AuGeSb in F-43m by rev-vdW-DF2 -> cell volume 284.7 Å³, number of atoms in the cell 12
double perovskite strontium aluminum tantalate in Fm-3m, No. 225 by r2SCAN -> cell volume 473.5 Å³, number of formula units Z 4
Ga5N2As2Sb in R3m, No. 160 by r2SCAN -> conventional cell volume (hexagonal axes) 569.1 Å³, number of formula units Z 3
IrRhZnAl in F-43m by AM05 -> unit cell volume (Z = 4) 211.1 Å³, volume per atom 13.19 Å³
Cd2Sb3Br in C2/c by r2SCAN+rVV10 -> conventional cell volume (24 atoms) 769.4 Å³
Pt2SeS in P-4m2 by r2SCANh -> cell volume V (4 atoms) 80.00 Å³
CsYO2 in P4mm, No. 99 by LDA -> unit cell volume (Z = 1) 80.41 Å³, volume per atom 20.10 Å³
zinc-blende manganese(II) telluride by HSE06 -> unit cell volume 264.5 Å³, number of atoms in the cell 8, volume per atom 33.06 Å³
Sr3MnFeO7 in I4mm, No. 107 by r2SCAN -> unit cell volume (24 atoms) 292.1 Å³, volume per atom 12.17 Å³
rock-salt magnesium selenide by WC -> unit cell volume 162.6 Å³, number of formula units Z 4
Zr2CoAl3 in R-3m by r2SCAN -> unit cell volume (hexagonal axes) 300.6 Å³, number of atoms in the cell 18
SrRu2Ga2 in I4/mmm, No. 139 by TM -> unit cell volume (10 atoms) 187.6 Å³
vanadium arsenide (VAs) in I4_1md, No. 109 by PBEsol -> unit cell volume (8 atoms) 117.3 Å³
Ti5Pb in P2/m, No. 10 by PET-OMAD-S (machine-learned potential) -> conventional cell volume 105.9 Å³, number of atoms in the cell 6
Cu23Sn6 in Fm-3m, No. 225 by r2SCAN -> unit-cell volume 1637 Å³, number of formula units Z 4
Li2C2N2SeS in P1, No. 1 by r2SCAN -> unit-cell volume 174.7 Å³, number of formula units Z 1, volume per atom 21.83 Å³
SnHgS2 in P-4m2, No. 115 by LDA -> volume of the unit cell 112.5 Å³, number of atoms in the cell 4
Mn6ZnGeC2 in P4/mmm, No. 123 by PBEsol -> unit cell volume (Z = 1) 107.4 Å³
wurtzite InAs in P63mc by PBEsol+D3(BJ) -> conventional cell volume 109.0 Å³, number of formula units Z 2
NiFeVO5 in C2/c, No. 15 by r2SCAN+U -> unit cell volume (Z = 4) 383.4 Å³
Ce2YO3 in P-3m1, No. 164 by PBEsol -> conventional cell volume (Z = 1) 86.33 Å³
Mn2Fe3Co3 in Pmm2, No. 25 by MACE-MPA-0 (machine-learned potential) -> unit cell volume 87.64 Å³, number of formula units Z 1, volume per atom 10.95 Å³
L10 NiFe in P4/mmm by PBEsol -> unit cell volume 21.52 Å³, number of atoms in the cell 2
Ca7PbCu16S16 in P-3m1, No. 164 by r2SCANh -> unit cell volume (40 atoms) 695.6 Å³